r²SCAN gives La₃RhPt in P2₁/m a DOS at EF of 0.76 per eV per atom.
r²SCAN gives Ca₃PtIn₃Si₂ in P6̄2m a bulk modulus K of 69 GPa.
r²SCAN gives PtSe in R3m (remark: doubtful) a density of states N(E) averaged over approximately EF ± 0.2 eV of 0.439 states/eV per atom.
r2SCAN+rVV10 with HSE06 band edges gives O replacing Br in caesium cadmium bromide in P6₃/mmc a no-phonon line energy for electron trapping by the defect in charge state 0 of 2.20 eV, a mean energy of the phonons coupled to electron capture by a center of charge 0 of 20 meV and a classical nonradiative multiphonon (NMP) barrier for electron capture in charge state 0 of 0.11 eV.